At the r2SCAN+U+rVV10 shifted to the HSE06 gap level, CuNi2Br6 in P-1 shows a calculated absorption threshold measured from the band-gap energy of 0.13 eV, a direct optical absorption onset E_onset at 10 μm⁻¹ of 2.50 eV, a linear absorption coefficient (direct transitions, 589 nm) of 3.2 per μm and a photovoltaic efficiency limit of a 0.5 μm film from direct optical transitions of 19.8 %.
According to r2SCAN+rVV10 shifted to the HSE06 gap, rhombohedral RbCmPo2 in R-3m has a calculated absorption threshold measured from the band-gap energy of 0.09 eV, a direct optical absorption onset E_onset at 10 μm⁻¹ of 2.48 eV, a linear absorption coefficient (direct transitions, 589 nm) of 4.7 per μm and a photovoltaic efficiency limit of a 0.5 μm film from direct optical transitions of 24.9 %.
At the r2SCAN shifted to the HSE06 gap level, orthorhombic Mg2MnN3 in Cmc21 shows a calculated absorption threshold measured from the band-gap energy of 0.00 eV, a direct optical absorption onset E_onset at 10 μm⁻¹ of 2.92 eV, a linear absorption coefficient (direct transitions, 589 nm) of 5.3 per μm and a photovoltaic efficiency limit of a 0.5 μm film from direct optical transitions of 25.6 %.
At the r2SCAN+rVV10 shifted to the HSE06 gap level, triclinic Br7Li in P-1 shows a calculated absorption threshold measured from the band-gap energy of 0.19 eV, a direct optical absorption onset E_onset at 10 μm⁻¹ of 2.67 eV, a linear absorption coefficient (direct transitions, 589 nm) of 0.00 per μm and a photovoltaic efficiency limit of a 0.5 μm film from direct optical transitions of 11.5 %.